Calculated properties

crystal; symmetry; system; theory; result
tetragonal LaYAgZn; No. 99; -; r2SCAN; "field gradient Vzz (La) -5.83 ×10²¹ V/m²; field gradient's asymmetry (La) 0.00; quadrupole coupling size (La) 29.0 MHz; highest NQR line (La) 6.22 MHz; field gradient Vzz (Y) 2.40 ×10²¹ V/m²; field gradient's asymmetry (Y) 0.00"
trigonal In₂GaN₃; No. 164; biaxially strained by -2% in the (0001) plane; PBEsol; "lowest optical phonon at the zone centre (negative if imaginary) 111.7 cm⁻¹; mean lattice thermal conductivity at 300 K 6.704 W/(m K); lattice thermal conductivity across the c axis at 300 K 6.404 W/(m K); lattice thermal conductivity along the c axis at 300 K 7.305 W/(m K); mean lattice thermal conductivity at 300 K with a single isotope of each element 6.715 W/(m K)"